Task: estimate the HISS result for a (110)-oriented slab of Ca4ZrPd5 (thickness ≈ 10 Å, indexed as {110} in the underlying cubic cell, La substituted for the outermost Ca).
Answer: theoretical band gap 0.00 eV